Computed values

B3LYP gives Zn₃In₂S₆ (P3m1, trigonal) a formation energy of -0.79 eV per atom.